DFT results

Compound	Space group	Theory	Result
Ba7Ca3	Amm2	r2SCAN	Ba 5p electron count per atom (filled states) 6.0; normalized first moment of the occupied Ba 5p projected density of states about E_F -14.73 eV
Sc3Zr2	C2/c	r2SCAN	Sc 3d electron count per atom (filled states) 1.8; normalized first moment of the occupied Sc 3d projected density of states about E_F -0.95 eV; Zr 4d electron count per atom (filled states) 3.2; normalized first moment of the occupied Zr 4d projected density of states about E_F -1.05 eV
Ba4Sm4Zn3PtO15	P63mc	r2SCAN	Ba 5p electron count per atom (filled states) 5.9; barium 5p band centre (filled states only, valence band top at zero) -11.32 eV; Sm 5d electron count per atom (filled states) 1.3; samarium 5d band centre (filled states only, valence band top at zero) -2.95 eV; Zn 3d electron count per atom (filled states) 9.9; zinc 3d band centre (filled states only, valence band top at zero) -5.16 eV
Ni2Pt8Ge	C2/m	r2SCAN	Ge 4p electron count per atom (filled states) 2.7; normalized first moment of the occupied Ge 4p projected density of states about E_F -5.25 eV
La4Ni3FeO12	P-1	r2SCAN+U	Fe 3d electron count per atom (filled states) 5.6; normalized first moment of the occupied Fe 3d projected density of states about E_F -6.39 eV; O 2p electron count per atom (filled states) 4.9; normalized first moment of the occupied O 2p projected density of states about E_F -3.07 eV
Ca2TiO4	Pnma	r2SCAN	Ti 3d electron count per atom (filled states) 2.1; titanium 3d band centre (filled states only, valence band top at zero) -1.98 eV; O 2p electron count per atom (filled states) 5.1; oxygen 2p band centre (filled states only, valence band top at zero) -1.33 eV
LaNi3CuZn	P2/m	r2SCAN	Cu 3d electron count per atom (filled states) 9.7; normalized first moment of the occupied Cu 3d projected density of states about E_F -3.31 eV; Zn 3d electron count per atom (filled states) 9.9; normalized first moment of the occupied Zn 3d projected density of states about E_F -7.49 eV
MnCo2	P-3m1	r2SCAN	Mn 3d electron count per atom (filled states) 5.8; normalized first moment of the occupied Mn 3d projected density of states about E_F -2.27 eV; Co 3d electron count per atom (filled states) 7.7; normalized first moment of the occupied Co 3d projected density of states about E_F -2.89 eV
Sc2CrTeO8	Cmmm	r2SCAN	Sc 3d electron count per atom (filled states) 1.1; scandium 3d band centre (filled states only, valence band top at zero) -3.44 eV; Cr 3d electron count per atom (filled states) 3.9; chromium 3d band centre (filled states only, valence band top at zero) -2.97 eV; Te 5s electron count per atom (filled states) 0.7; tellurium 5s band centre (filled states only, valence band top at zero) -10.14 eV
Mn2FeGa	Fm-3m	r2SCAN	Ga 4p electron count per atom (filled states) 3.0; normalized first moment of the occupied Ga 4p projected density of states about E_F -3.44 eV
PdAu2Sn2	C2/c	r2SCAN	Pd 4d electron count per atom (filled states) 9.4; normalized first moment of the occupied Pd 4d projected density of states about E_F -3.02 eV; Au 5d electron count per atom (filled states) 9.7; normalized first moment of the occupied Au 5d projected density of states about E_F -4.77 eV; Sn 5s electron count per atom (filled states) 1.6; normalized first moment of the occupied Sn 5s projected density of states about E_F -6.98 eV
Fr2AmF8	I4/mmm	r2SCAN	Am 6d electron count per atom (filled states) 1.1; americium 6d band centre (filled states only, valence band top at zero) -2.87 eV; Am 5f electron count per atom (filled states) 5.4; americium 5f band centre (filled states only, valence band top at zero) -1.47 eV; F 2p electron count per atom (filled states) 5.4; fluorine 2p band centre (filled states only, valence band top at zero) -1.47 eV
layered LiFe(SO4)(OH)	-	r2SCAN+U	O 2p electron count per atom (filled states) 5.0; oxygen 2p band centre (filled states only, valence band top at zero) -4.87 eV
CaGe3Se4	Pm	r2SCAN+rVV10	Ge 4s electron count per atom (filled states) 1.9; germanium 4s band centre (filled states only, valence band top at zero) -7.30 eV; Ge 4p electron count per atom (filled states) 2.0; Se 4p electron count per atom (filled states) 4.6; selenium 4p band centre (filled states only, valence band top at zero) -3.34 eV
FrSb2S4	P-1	r2SCAN+rVV10	Sb 5s electron count per atom (filled states) 1.8; antimony 5s band centre (filled states only, valence band top at zero) -8.37 eV; Sb 5p electron count per atom (filled states) 2.5; S 3p electron count per atom (filled states) 4.6; sulfur 3p band centre (filled states only, valence band top at zero) -2.56 eV
gallium orthoniobate	I-4	r2SCAN+rVV10	O 2p electron count per atom (filled states) 4.9; oxygen 2p band centre (filled states only, valence band top at zero) -1.47 eV
K2PuZrS4	P2/m	r2SCAN	K 3p electron count per atom (filled states) 6.0; normalized first moment of the occupied K 3p projected density of states about E_F -15.36 eV; Pu 6d electron count per atom (filled states) 2.0; Pu 5f electron count per atom (filled states) 5.5; normalized first moment of the occupied Pu 5f projected density of states about E_F -0.98 eV; Zr 4d electron count per atom (filled states) 2.6
C8H8BrNO2	P21	r2SCAN+rVV10	N 2p electron count per atom (filled states) 4.1; nitrogen 2p band centre (filled states only, valence band top at zero) -5.58 eV; Br 4p electron count per atom (filled states) 5.0; bromine 4p band centre (filled states only, valence band top at zero) -2.77 eV
ZnCrSF5	P1	r2SCAN+U	Zn 3d electron count per atom (filled states) 9.9; zinc 3d band centre (filled states only, valence band top at zero) -5.22 eV; Cr 3d electron count per atom (filled states) 3.8; chromium 3d band centre (filled states only, valence band top at zero) -2.74 eV; S 3p electron count per atom (filled states) 3.9; sulfur 3p band centre (filled states only, valence band top at zero) -3.07 eV
La4PdGe3	Pmm2	r2SCAN	Ge 4s electron count per atom (filled states) 1.4; normalized first moment of the occupied Ge 4s projected density of states about E_F -8.19 eV; Ge 4p electron count per atom (filled states) 2.8; normalized first moment of the occupied Ge 4p projected density of states about E_F -2.16 eV
La2Cu4Zn3In	P-4m2	r2SCAN	Zn 3d electron count per atom (filled states) 10; normalized first moment of the occupied Zn 3d projected density of states about E_F -7.34 eV; In 5s electron count per atom (filled states) 1.3; normalized first moment of the occupied In 5s projected density of states about E_F -5.68 eV; In 5p electron count per atom (filled states) 2.7; normalized first moment of the occupied In 5p projected density of states about E_F -2.39 eV
ZnGa2Te2Se2	C2	r2SCAN+rVV10	Zn 3d electron count per atom (filled states) 10; zinc 3d band centre (filled states only, valence band top at zero) -6.97 eV; Ga 4s electron count per atom (filled states) 1.1; gallium 4s band centre (filled states only, valence band top at zero) -7.25 eV; Ga 4p electron count per atom (filled states) 1.8; Te 5s electron count per atom (filled states) 1.7
La3In3Al2	Cmcm	r2SCAN	In 5p electron count per atom (filled states) 2.1; normalized first moment of the occupied In 5p projected density of states about E_F -2.17 eV; Al 3p electron count per atom (filled states) 2.1; normalized first moment of the occupied Al 3p projected density of states about E_F -2.53 eV
Sc4Ta2In3C3	C2/c	r2SCAN	In 5p electron count per atom (filled states) 2.3; normalized first moment of the occupied In 5p projected density of states about E_F -2.46 eV; C 2p electron count per atom (filled states) 3.4; normalized first moment of the occupied C 2p projected density of states about E_F -3.27 eV